Calculations on CuMo2O7 (C2) with DFT (r2SCAN) yield a computed band gap of 1.2 eV.
With HSE06 (with r2SCAN's spin-orbit coupling added), we obtain for Pb2Ti3O8 (C2/m) (gap: HSE06, wavelength: 589, thickness: 500) a computed band gap with spin-orbit coupling of 2.86 eV and a computed excess of the least direct gap over the band gap with spin-orbit coupling of 0.22 eV.
With r2SCAN+D3(BJ), we obtain for the (100) face of Ti2ZnSn (I4/mmm) (6.0-Å-thick slab) a density of states within about 0.2 eV of the Fermi level of 0.877 states/eV per atom.
Calculations on LiNi8Si2 (Immm) (double counting: fixed, bands: pbesol, kelvin: 600) with PBEsol+DMFT at 600 K with a fixed double counting yield a magnetic ions' share of the states at the poorer edge of the gap by DMFT, taken as 0 if there is no gap or a wide band sets it of 0.00 %.
With r2SCAN+U+rVV10, we obtain for NiC4O4·6H2O (P21/c) a computed band gap of 3.3 eV.
Calculations on AgGaAl2 (C2/c) with DFT (r2SCAN) yield a resistivity times mean free path along worst axis of 8.89 ×10⁻¹⁶ Ω m².
Calculations on Ti5AuSn3 (Ima2) with DFT (r2SCAN) yield a mean Bader basin volume (Ti) of 12.4 Å³, a mean Bader basin volume (Au) of 22.5 Å³ and a mean Bader basin volume (Sn) of 27.6 Å³.
With hybrid DFT (HSE06), we obtain for CoGeF6 (R-3) a sizes of the largest moments within atomic spheres (Co) of 2.67 μB.
With r2SCAN+rVV10, we obtain for Sn8Sb3 (R-3m) a width of hyperbolic range of 0.00 eV and a mean interband ε2 from 800 to 2500 nm of 71.
Calculations on Mg2Hg2SSe3 (P3m1) ((10-10) in-plane biaxial strain of -1%) with DFT (r2SCAN) yield a volume of 27 Å³ per atom.
Calculations on CaMg5In2 (Immm) with DFT (r2SCAN) yield an interband ε2 (3 eV) of 9.3 and an interband ε2 (5 eV) of 1.8.
Calculations on C5H12ClN (P21/c) with r2SCAN+rVV10 yield an energy above hull of 145 meV/atom, a cohesive energy of 4.04 eV/atom and a density of 1.22 g/cm³.
Calculations on TlYHgF6 (P312) with r2SCAN shifted to the HSE06 gap yield an onset of direct absorption at 1 per μm of 4.43 eV, a computed onset above band gap of 0.15 eV, an onset of direct absorption at 10 per μm of 4.66 eV, a direct absorption at 589 nm of 0.00 per μm and an efficiency of an ideal solar cell 0.5 μm thick by direct absorption of 0.0 %.
With DFT (r2SCAN), we obtain for the (100) face of Fe2CoPdNi2 (C2/m) (3.8-Å-thick slab) a surface energy of 2.3 J/m².
With r2SCAN+rVV10 with HSE06 band edges, we obtain for the point defect H_i in vacancy-ordered double perovskite Cs2TeI6 (remark: further charges may be stable) a zero phonon line (hole capture at charge 0) of 1.00 eV, a relaxation energy (hole capture at charge 0) of 0.45 eV, a mean phonon energy (hole capture at charge 0) of 14 meV, a lower bound on the Huang Rhys factor (hole capture at charge 0) of 33.1, a classical barrier to nonradiative capture (hole capture at charge 0) of 0.17 eV and an emission peak if radiative (hole capture at charge 0) of 0.55 eV.
Calculations on Sc4Sn2CN (P-3m1) with DFT (r2SCAN) yield a field gradient Vzz (Sn) of -34.9 ×10²¹ V/m², a field gradient's asymmetry (Sn) of 0.00, a field gradient Vzz (C) of 0.58 ×10²¹ V/m², a field gradient's asymmetry (C) of 0.00 and a field gradient Vzz (N) of 0.02 ×10²¹ V/m².
Calculations on Mn3N2 (I4/mmm) with DFT (r2SCAN) yield a computed band gap of 0.0 eV.
Calculations on Ag3Cd2Cl8 (C2/m) with r2SCAN+rVV10 yield a volume of 24 Å³ per atom.
Calculations on alpha-FeSO4 (T/K = 300) with r2SCAN+U yield a lattice thermal conductivity of 5.6 W/(m K), an isotopically pure lattice thermal conductivity of 5.6 W/(m K), a lattice thermal conductivity in 100 nm grains of 4.4 W/(m K), a lattice thermal diffusivity of 2.4 mm²/s, an isochoric heat capacity of 2.33 MJ/(m³ K) and a heat capacity weighted anharmonic linewidth percent of frequency of 2.1.
With DFT-PBEsol, we obtain for the (0001) face of RbMo3Se3 (P63/m) (11.2-Å-thick slab) a surface energy of 0.9 J/m².
With hybrid DFT (HSE06), we obtain for the Ge_Ga–N_O center in β-Ga2O3 (C2/m) a transition level above valence band (+2/+1) of 1.06 eV, a transition level below conduction band (+2/+1) of 3.12 eV, a transition level above valence band (+1/0) of 1.76 eV and a transition level below conduction band (+1/0) of 2.42 eV.
With r2SCAN+rVV10, we obtain for non-crystalline Ge23Te77 (remark: a learned potential made the glass) a static dielectric constant of 27.7.
With DFT (r2SCAN), we obtain for Ti3ZnO (Cmcm) a formation energy of -1.3 eV per atom.
Calculations on holes in Al4As2O9 (Pbam) with r2SCAN+SOC yield a Seebeck coefficient at 900 K (doping 1e+18 per cm³) of 829 μV/K, a Seebeck coefficient at 900 K (doping 1e+19 per cm³) of 631 μV/K, a Seebeck coefficient at 900 K (doping 1e+20 per cm³) of 432 μV/K and a Seebeck coefficient at 900 K (doping 1e+21 per cm³) of 232 μV/K.
Calculations on O on As's site in HgIn4As4Se (R3m) (site 3a at 0 0 0.05, in the growth that favours it most) with r2SCAN+rVV10 with HSE06 band edges yield a formation energy with Fermi level at valence band top (charge +1) of 1.10 eV, a formation energy with Fermi level at valence band top (charge 0) of 1.40 eV and a formation energy with Fermi level at valence band top (charge -1) of 2.50 eV.
With HSEsol, we obtain for K2SO4 (Pnma) a computed least direct gap of 7.34 eV.
Calculations on K2Fe2O(BO3)2 (P321) with r2SCAN+U yield a net magnetic moment of 0.0 μB per atom.
With r2SCAN+U, we obtain for LiBiCoF6 (P-31c) an electron density of states mass of 28 m_e, an effective density of conduction states at 300 K of 3.7e+21 per cm³, a distance to the next conduction band of its spin of 0.00 eV, a hole mass of 13 m_e, a hole density of states mass of 12 m_e and an effective density of valence states at 300 K of 1.1e+21 per cm³.
Calculations on crystalline WZrN2 in contact with a-Al2O3, with 7 O/nm² at the interface with DFT (r2SCAN) (remark: a learned potential made the glass) yield a work function of the parted electrode of 4.917 eV.
Calculations on the point defect Pr_Sn in Zr3Sn2Se8 (C2/m) with r2SCAN+rVV10 with HSE06 band edges (remark: 4f levels left out) yield a transition level above valence band (+1/0) of 0.90 eV and a transition level below conduction band (+1/0) of 0.00 eV.
With DFT (r2SCAN), we obtain for Ag4Zn3Al (P4/mmm) a mean Bader basin volume (Ag) of 18.7 Å³, a mean Bader basin volume (Zn) of 13.2 Å³ and a mean Bader basin volume (Al) of 10.8 Å³.
Calculations on Sb2O3 (Pccn) with diffusion Monte Carlo on cohesion (with LDA's fixed nodes) yield a cohesive energy by diffusion Monte Carlo of 4.14 eV per atom. Measurements on Sb2O3 (phase not stated) find a cohesive energy of 4.14 eV per atom (heats of formation).